DFT results

TiGeSi [Cmcm], face: (0 1 0), rich: Ge by r²SCAN -> surface energy of the lowest termination of (010) at the Ge-rich limit 1.16 J/m²